Calculated properties

Compound  Symmetry  Theory  Result
Li-Tc-Ga compound LiTcGa2  I4/mmm  DFT (r2SCAN)  unit cell volume 107.9 Å³; number of atoms in the cell 8
BaGa2Te4  I422  r²SCAN+rVV10  unit cell volume 486.5 Å³; number of atoms in the cell 14
In3NaP2Te2  P-4m2  SevenNet-l3i5 (machine-learned potential)  unit cell volume 259.0 Å³; number of atoms in the cell 8
FNa3S  Pm-3m  hybrid DFT (HSE06)  unit cell volume (Z = 1) 85.64 Å³
γ-BrCu  F-43m  GFN1-xTB (tight binding)  unit cell volume 196.0 Å³; number of formula units Z 4
Cu3SbSe4  I-42m  DFT (PBEsol)  unit cell volume (16 atoms) 354.1 Å³
SrRh4P3 (strontium rhodium phosphide)  P4/mmm  MACE-MPA-0 (machine-learned potential)  unit cell volume 135.8 Å³; number of atoms in the cell 8; volume per atom 16.97 Å³
Pd3Tl2Se2  R-3m  DFT (PBE)  unit cell volume (hexagonal axes) 461.4 Å³; number of formula units Z 3
C2SiTi  R3m  PET-OMat-S (machine-learned potential)  unit cell volume (hexagonal axes) 143.1 Å³; number of formula units Z 3
W-Fe-Ni compound WFe2Ni9  P4/mmm  DFT (r2SCAN)  unit cell volume (12 atoms) 133.6 Å³; volume per atom 11.13 Å³
LaV3O9 (lanthanum vanadium oxide)  P21/m  PBE+U  unit cell volume (Z = 2) 362.4 Å³
HfTi2N3 (hafnium titanium nitride)  P21/m  HSEsol  unit cell volume 119.1 Å³; number of formula units Z 2
U-Pu-Fe-Ru compound UPuFeRu  F-43m  DFT (r2SCAN)  unit cell volume 267.7 Å³; number of formula units Z 4
BaCl2N4Sr3  P1  DFT (PBEsol)  unit cell volume 200.9 Å³; number of formula units Z 1; volume per atom 20.09 Å³
F8MgO2V2  C2/m  r²SCAN+D3(BJ)  unit cell volume 357.3 Å³; number of atoms in the cell 26
TiGaO3 (titanium gallium oxide)  R3c  DFT (PBEsol)  unit cell volume (hexagonal axes, Z = 6) 304.6 Å³; volume per atom 10.15 Å³
Ru-Be compound Ru2Be  P-3m1  DFT (r2SCAN)  unit cell volume (3 atoms) 36.66 Å³
Al4As3CdSbSe  Pm  PET-OMat-S (machine-learned potential)  unit cell volume (Z = 2) 517.7 Å³
BrI5InNaSr2  P1  DFT (r2SCAN)  unit cell volume 438.5 Å³; number of atoms in the cell 10; volume per atom 43.85 Å³
ordered Mg0.25Zn0.75AlBO4  Pm  DFT (r2SCAN)  unit cell volume (28 atoms) 244.7 Å³; volume per atom 8.740 Å³
NaMgP7 (sodium magnesium phosphide)  P213  r²SCAN+rVV10  unit cell volume (36 atoms) 775.8 Å³
MgPd2Te  P4/mmm  DFT (r2SCAN)  unit cell volume (Z = 1) 70.48 Å³
MnScInSe3  Cmcm  r²SCAN+rVV10  unit cell volume 578.6 Å³; number of atoms in the cell 24; volume per atom 24.11 Å³
Sc3InN4  Pm-3m  DFT (r2SCAN)  unit cell volume 93.76 Å³; number of formula units Z 1
ScAlNAs  P3m1  MACE-MPA-0 (machine-learned potential)  unit cell volume 73.05 Å³; number of atoms in the cell 4; volume per atom 18.26 Å³
CClLaN2  P21/m  r²SCAN+rVV10  unit cell volume 158.4 Å³; number of formula units Z 2
Tb3FeB7 (terbium iron boride)  Cmcm  DFT (r2SCAN)  unit cell volume (Z = 4) 503.8 Å³
Au-Ag-Sn compound Au2Ag2Sn3  Amm2  PET-OMat-S (machine-learned potential)  unit cell volume 320.4 Å³; number of atoms in the cell 14
Ti-Mo-Ir-Al compound Ti3Mo3IrAl  R3  hybrid DFT (HSE06)  unit cell volume (hexagonal axes) 365.6 Å³; number of formula units Z 3
Cu-Zr compound CuZr  Pm-3m  EAM (force field)  unit cell volume (Z = 1) 32.47 Å³; volume per atom 16.23 Å³
Br2P2PtV2  C2/m  SevenNet-l3i5 (machine-learned potential)  unit cell volume (Z = 2) 274.2 Å³
AlBPSb  Pm  N12  unit cell volume (Z = 2) 148.2 Å³